{"compound": "CrWB8", "space_group": "Pmn21", "method": "PET-OMat-S (machine-learned potential)", "unit cell volume (Z = 2) [Å³]": 160.8}
{"compound": "MgIrCuSn", "space_group": "F-43m, cubic", "method": "r²SCAN+rVV10", "cell volume V [Å³]": 250.6, "number of formula units Z": 4, "volume per atom [Å³]": 15.66}
{"compound": "Dy2Pd2O7", "space_group": "Fd-3m", "method": "DFT (r2SCAN)", "unit cell volume (Z = 8) [Å³]": 1040, "volume per atom [Å³]": 11.82}
{"compound": "AgAlB4", "space_group": "P6/mmm", "method": "MACE-MPA-0 (machine-learned potential)", "unit cell volume (Z = 1) [Å³]": 54.08}
{"compound": "CrHf₂Pd", "space_group": "Fm-3m, cubic", "method": "DFT (r2SCAN)", "cell volume (Z = 4) [Å³]": 271.1, "volume per atom [Å³]": 16.94}
{"compound": "ZrIr2", "space_group": "Fd-3m", "method": "DFT (PBEsol)", "volume of the conventional unit cell [Å³]": 397.1, "number of formula units Z": 8}
{"compound": "PbTiO₃", "space_group": "P6₃/mmc, hexagonal", "method": "optB88-vdW", "volume of the conventional unit cell [Å³]": 391.0, "number of atoms in the cell": 30, "volume per atom [Å³]": 13.03}
{"compound": "RbOsCl6", "space_group": "R-3m", "method": "r²SCAN+rVV10", "unit cell volume (hexagonal axes, 24 atoms) [Å³]": 642.0}
{"compound": "CeCoGa", "space_group": "C2/m, monoclinic", "method": "DFT (PBEsol)", "unit cell volume [Å³]": 210.6, "number of formula units Z": 4}
{"compound": "alpha′-Ag₃In", "space_group": "Pm-3m, cubic", "method": "DFT (PBEsol)", "unit cell volume [Å³]": 70.92, "number of atoms in the cell": 4}
{"compound": "SrAg₄AsBi", "space_group": "R3m, rhombohedral", "method": "SevenNet-0 (machine-learned potential)", "cell volume V (hexagonal axes, 21 atoms) [Å³]": 496.4}
{"compound": "Y₃RuZn₂", "space_group": "P4/mmm, tetragonal", "method": "DFT (r2SCAN)", "unit cell volume [Å³]": 129.8, "number of atoms in the cell": 6, "volume per atom [Å³]": 21.63}
{"compound": "RbKBr₂", "space_group": "P4/mmm, tetragonal", "method": "PBE+D3(BJ)", "unit cell volume [Å³]": 130.8, "number of formula units Z": 1}
{"compound": "KNa₄CuO₂Se", "space_group": "P4/mmm, tetragonal", "method": "MACE-MPA-0+D3(BJ) (machine-learned potential)", "unit cell volume (Z = 1) [Å³]": 186.9}
{"compound": "GaSiSe", "space_group": "R-3m", "method": "r²SCAN+D4", "unit cell volume (hexagonal axes, Z = 6) [Å³]": 418.0}
{"compound": "ordered ScIn₀.₇₅Al₀.₂₅", "space_group": "P4/mmm, tetragonal", "method": "DFT (r2SCAN)", "conventional cell volume [Å³]": 172.2, "number of atoms in the cell": 8}